Computed values

## lutetium yttrium oxide Lu$_5$Y$_3$O$_{12}$ [I2$_1$2$_1$2$_1$]
r²SCAN results
remark: signs depend on the cell's orientation
linear EO (Pockels) coefficient r$_{41}$: -0.14 pm/V
linear EO (Pockels) coefficient r$_{63}$: -0.08 pm/V
linear EO (Pockels) coefficient r$_{52}$: -0.07 pm/V

## BaAlSi5O2N7 [P1]
r²SCAN results
remark: signs depend on the cell's orientation
linear EO (Pockels) coefficient r$_{63}$: 0.29 pm/V
linear EO (Pockels) coefficient r$_{52}$: 0.26 pm/V
linear EO (Pockels) coefficient r$_{31}$: 0.23 pm/V
linear EO (Pockels) coefficient r$_{32}$: -0.12 pm/V
linear EO (Pockels) coefficient r$_{43}$: -0.09 pm/V
linear EO (Pockels) coefficient r$_{42}$: -0.02 pm/V

## MgInGaSe4 [I-4]
r2SCAN and r2SCAN+rVV10 results
remark: signs depend on the cell's orientation
linear EO (Pockels) coefficient r$_{41}$: 3.62 pm/V
linear EO (Pockels) coefficient r$_{63}$: 3.04 pm/V
linear EO (Pockels) coefficient r$_{13}$: 0.25 pm/V
linear EO (Pockels) coefficient r$_{51}$: -0.03 pm/V

## Bi$_6$ZrO$_8$(PO$_4$)$_2$ [C2]
r²SCAN results
remark: signs depend on the cell's orientation
linear EO (Pockels) coefficient r$_{41}$: 0.34 pm/V
linear EO (Pockels) coefficient r$_{63}$: 0.11 pm/V

## InPSe3S [P1]
r2SCAN and r2SCAN+rVV10 results
remark: signs depend on the cell's orientation
linear EO (Pockels) coefficient r$_{52}$: 6.04 pm/V
linear EO (Pockels) coefficient r$_{41}$: 5.83 pm/V
linear EO (Pockels) coefficient r$_{51}$: -5.27 pm/V
linear EO (Pockels) coefficient r$_{63}$: 5.05 pm/V
linear EO (Pockels) coefficient r$_{13}$: -4.90 pm/V
linear EO (Pockels) coefficient r$_{23}$: 4.63 pm/V

## Fe2P-type BaI$_2$
r2SCAN and r2SCAN+rVV10 results
remark: signs depend on the cell's orientation
linear EO (Pockels) coefficient r$_{11}$: 0.82 pm/V

## wurtzite BP [P63mc]
r²SCAN results
remark: signs depend on the cell's orientation
linear EO (Pockels) coefficient r$_{13}$: -0.20 pm/V
linear EO (Pockels) coefficient r$_{51}$: -0.17 pm/V
linear EO (Pockels) coefficient r$_{33}$: 0.03 pm/V

## BaYSi$_4$N$_7$ [P6$_3$mc]
r²SCAN results
remark: signs depend on the cell's orientation
linear EO (Pockels) coefficient r$_{33}$: 1.34 pm/V
linear EO (Pockels) coefficient r$_{13}$: -0.56 pm/V
linear EO (Pockels) coefficient r$_{51}$: -0.41 pm/V